| Compound | Space group | Functional | Result |
|---|---|---|---|
| Fe6CoPd5 | P4/mmm | PBEsol | unit cell volume 154.0 Å³; number of atoms in the cell 12 |
| LaAlSe2 | Pm, no. 6 | PET-OMat-S+D3(BJ) (machine-learned potential) | conventional cell volume (4 atoms) 95.56 Å³; volume per atom 23.89 Å³ |
| Mn3HF5 | Pmn2_1, no. 31 | r2SCAN | unit cell volume (18 atoms) 224.5 Å³ |
| GdTaN2 | P63/mmc | r2SCAN | unit cell volume 98.56 Å³; number of formula units Z 2 |
| rocksalt zirconium carbide | Fm-3m, no. 225 | PBE | unit cell volume (Z = 4) 105.3 Å³ |
| Cu2AgAu | P2/m, no. 10 | HSE06 | volume of the conventional unit cell 60.26 Å³; number of atoms in the cell 4; volume per atom 15.07 Å³ |
| Hf3ZrIr4Sn4 | Pm, no. 6 | r2SCAN | volume of the unit cell 232.8 Å³; number of formula units Z 1; volume per atom 19.40 Å³ |
| ordered Mg0.5Zn0.5F2 | Cmmm, no. 65 | PBE | cell volume V 141.3 Å³; number of atoms in the cell 12; volume per atom 11.77 Å³ |